Pb5CdSe3Te3 (P3m1), -3% biaxial strain in the (11-20) plane / PBEsol / elastic strain energy 14.60 meV per atom / average in-plane stress (tensile positive) -2.717 GPa